Nb6 Sb1 Ta1 in #38 by DFT (r2SCAN) -> states at the Fermi level 0.74 per eV per atom
Ca2 Sr1 in #129 by DFT (r2SCAN) -> site moments (Sr) 0.05 μB